According to r2SCAN+rVV10, Bi2Sn3AuCa3 in P-62m, No. 189 has a Ca 3d PDOS at EF (states/eV/Ca atom) of 0.29, an Au 5d PDOS at EF (states/eV/Au atom) of 0.12, a Sn 5s PDOS at EF (states/eV/Sn atom) of 0.11, a Sn 5p PDOS at EF (states/eV/Sn atom) of 0.49, a Bi 6s PDOS at EF (states/eV/Bi atom) of 0.040 and a Bi 6p PDOS at EF (states/eV/Bi atom) of 0.43.
At the r2SCAN level, La2Ga6Sn in P-3m1 shows a La 5d PDOS at EF (states/eV/La atom) of 0.48, a La 4f PDOS at EF (states/eV/La atom) of 0.13, a Ga 4s PDOS at EF (states/eV/Ga atom) of 0.052, a Ga 4p PDOS at EF (states/eV/Ga atom) of 0.22, a Sn 5s PDOS at EF (states/eV/Sn atom) of 0.14 and a Sn 5p PDOS at EF (states/eV/Sn atom) of 0.16.